First-principles data

crystal  symmetry  theory  B_0 [GPa]
scandium aluminum oxide Sc9Al3O2  P-3m1, no. 164  MACE-MPA-0 (machine-learned potential)  75